First-principles data

* Ge2AlTaO6 (space group R-3), ordered, space group R-3, 100% unlike pairs: r²SCAN+rVV10 harmonic mean of the directional hole effective masses 0.608 m_e
* Li2Mg2SbBi (space group P4mm): PBEsol harmonic mean of the directional hole effective masses 0.283 m_e, VRH shear modulus G 14.65 GPa, modulus of elasticity (Hill average) 37.50 GPa, c11 70.54 GPa, c12 1.83 GPa
* Cs2CaMn2Te4 (space group C2/m), +1.6% biaxial strain parallel to (010): PBEsol (remark: doubtful) harmonic mean of the directional hole effective masses 0.530 m_e
* SrAg2PbCl6 (space group R-3): r²SCAN+rVV10 (remark: doubtful) harmonic mean of the directional hole effective masses 2.355 m_e
* PbH4 (space group I-43m): rev-vdW-DF2 (remark: doubtful) harmonic mean of the directional hole effective masses 0.826 m_e
* BaSrZnP2 (space group Cmc21): r2SCAN harmonic mean of the directional hole effective masses 0.377 m_e